r²SCAN+rVV10 predicts that beta-zirconium nitride bromide has a zz component of the Zr electric-field-gradient tensor in its principal axis system of 3.32 ×10²¹ V/m², an asymmetry parameter of the electric field gradient at Zr of 0.00, a size of the Zr NMR quadrupolar coupling C_Q of 14.1 MHz, a highest-frequency Zr NQR line of 4.24 MHz, a zz component of the N electric-field-gradient tensor in its principal axis system of -0.84 ×10²¹ V/m² and an asymmetry parameter of the electric field gradient at N of 0.00.
PBEsol gives orthorhombic Ag1 In1 S3 Ti1(010) in Cmcm (7.6 Å film) a work function φ of 4.5 eV.
r2SCAN gives orthorhombic FeSn₂ (iron distannide) in Fddd a compression modulus of 77 GPa.
r2SCAN gives La5AuGa4Al15 in I4mm a hyperbolic bandwidth of 0.00 eV and a mean interband ε″ (800–2500 nm) of 46.
r2SCAN predicts that BaMg2PtGe in I4mm has an electronic DOS at the Fermi energy of 0.46 per eV per atom.
r²SCAN+U gives Sr3Mn2WO9 in P-3m1 a real part ε_1 of the complex permittivity for 633 nm light of 3.7 and an imaginary part of the dielectric constant at a wavelength of 633 nm of 5.0.
r2SCAN gives CuB4O7 in Cmcm (at 600 K) a phonon frequency below which 50% of the heat is carried for a grain size of 100 nm of 175 cm^-1 and a phonon frequency below which 90% of the heat is carried for a grain size of 100 nm of 619 cm^-1.
r2SCAN predicts that hexagonal Dy1 Ga1 Zn1 in P6₃/mmc has an avg. Bader charge (Dy) of 1.50 e, an avg. Bader charge (Zn) of -0.52 e and an avg. Bader charge (Ga) of -0.98 e.
HSE06 gives the Cu_{Mg} defect in α-magnesium nitride a (+1/0) donor level above the valence band of 0.52 eV, a (+1/0) donor level below the conduction band of 2.23 eV, a (0/-1) acceptor level above the valence band of 1.50 eV and a (0/-1) acceptor level below the conduction band of 1.25 eV.
optPBE-vdW gives trigonal As1 In6 N1 P4 in P3m1 (at 1 GPa) an atomic volume of 25 Å^3/atom.
LDA predicts that CrSn12 in Im-3 has a magnetic moment of 0.3 μB/atom.
r2SCAN gives orthorhombic Au2 Ba1 Zn5 in Immm an atomic volume of 20 Å^3/atom.
LDA predicts that orthorhombic CdFe₂O₄ (cadmium ferrite) in Imma (remark: doubtful: it includes the strain energy of another functional's geometry) has a formation enthalpy of -1.3 eV per atom. In the lab, CdFe2O4 (Fd-3m) shows a formation enthalpy of -1065 kJ/mol (298 K).
r²SCAN+U shifted to the HSE06 gap gives trigonal La1 Mo1 O8 P2 in P-3m1 a real part of the refractive index at 589 nm with the electric field perpendicular to c of 1.83 and a refractive index along the c axis at 589 nm of 1.88.
r²SCAN+U and HSE06 predicts that triclinic Ba1 Bi1 La1 Ni1 O6 in P1 (remark: signs depend on the cell's orientation) has a piezoelectric stress constant (e31) of -0.21 C/m², a piezoelectric stress constant (e32) of 0.17 C/m², a piezoelectric stress constant (e33) of -0.13 C/m², a piezoelectric stress constant (e34) of 0.19 C/m², a piezoelectric stress constant (e35) of -0.28 C/m² and a piezoelectric stress constant (e36) of -0.02 C/m².
r²SCAN+rVV10 gives rhombohedral As8 Se3 in R-3m an As–As nearest-neighbor distance of 2.51 Å and a minimum As–Se interatomic distance of 2.61 Å.
HSE06 predicts that rhombohedral Ca2 O6 Ta1 W1 in R3 has a highest W on-site moment magnitude within atom-centered spheres of 1.35 μB.
HSE06 predicts that monoclinic C₄H₁₄N₂O₁₁S₂U in C2/c has a calculated energy gap of 4.3 eV.
r²SCAN+rVV10 gives hexagonal O3 Sb1 Tl1 in P6₃22 a m_h* (ab plane) of 0.96 m_e and a hole effective mass along [001] of 0.66 m_e.
r²SCAN+rVV10 predicts that Pm-3m Pd3Sn(100) on Cmcm Ta3N5(001) has a closest atomic contact across the interface of 2.09 Å and an interface dipole of 0.87 eV.
r²SCAN+rVV10 predicts that ZnIn2Te2Se2 in P1 has a ratio of bulk to shear moduli (K/G) of 1.89, a compressional wave velocity of 3.25 km s⁻¹, a transverse elastic wave velocity v_t of 1.81 km s⁻¹, a Debye sound velocity v_D of 2.02 km s⁻¹, a Debye temperature of 193 K and a minimum phonon thermal conductivity of 0.40 W m⁻¹ K⁻¹.
r²SCAN+U predicts that rhombohedral B2 Ge1 Mn1 O6 in R-3 (at 300 K) has an intragrain lattice thermal conductivity along a for a grain size of 100 nm of 9.7 W m⁻¹ K⁻¹, a phonon thermal conductivity in the b direction inside one 100 nm grain of 9.7 W m⁻¹ K⁻¹ and a single-grain lattice thermal conductivity κ_l (c axis, 100 nm grain) of 5.2 W m⁻¹ K⁻¹.
vdW-DF3-opt1 predicts that BeHg3S4 in P-43m (+2.4% biaxial strain in the (001) plane) has a calculated energy gap of 0.2 eV.
r²SCAN+D3 predicts that wurtzite BeO in P63mc (remark: without LO-TO splitting) has a highest-frequency Γ mode without LO–TO splitting of 905 cm^-1. In the lab, it shows a highest zone-centre phonon of 1097 cm⁻¹ (bromellite, Raman).
r²SCAN+U predicts that alpha-manganese molybdate has a magnetic moment of 0.0 μB/atom.
r²SCAN+D3(BJ) gives monoclinic Al1 Cl6 Sc1 in C2 a directionally averaged hole effective mass (harmonic mean) of 1.602 m_e.
HSE06 gives Sr5InSe6 in C2/m a highest In on-site moment magnitude within atom-centered spheres of 0.30 μB.
HSE06 predicts that rhombohedral C1 Ge8 Sn1(11-20) in R3m (3.9 Å film) (remark: doubtful) has a surface electron affinity of 4.3 eV.
DSH predicts that trigonal Ga1 In1 P2 in P3m1 (-0.75% uniaxial strain along [1-100]) has a calculated minimum direct band gap of 1.537 eV. In experiments on unstrained Ga0.5In0.5P (alloy, F-43m), the band gap is 1.85 eV (direct).
r2SCAN gives orthorhombic Pt3 Sr2 in Cmce a N_4d(E_F) of Sr in states/(eV·Sr atom) of 0.16 and a N_5d(E_F) of Pt in states/(eV·Pt atom) of 0.20.
HSE06+D3 gives alpha-manganese(II,III) oxide (remark: D3 may have made this false) a C33 of 180 GPa, a C44 of 56.4 GPa and a C66 of 24.9 GPa.
r²SCAN+U+rVV10 gives Cs6V3Br14 in P3 a magnetic ordering (Curie) temperature of 1.9 K, a mean-field critical temperature of 2.4 K, a Curie-Weiss temperature θ_CW of 2.2 K and a spin-wave bandwidth of 1.1 meV.